DFT results

compound	space group	theory	cell volume (hexagonal axes) [Å³]	number of atoms in the cell
LiBiTi2O6	R3	r²SCAN+SOC	344.3	30